DFT results

SnBi8Se (Imm2) | r2SCAN+rVV10 | avg. imaginary dielectric constant from band-to-band transitions (800–2500 nm): 72.3 | spectrally averaged (700–1350 nm) volume-normalised absorption of a small nanosphere in water: 1.7 μm² per μm³ | spectrally averaged (400–700 nm) volume-normalised absorption of a small nanosphere in water: 8.7 μm² per μm³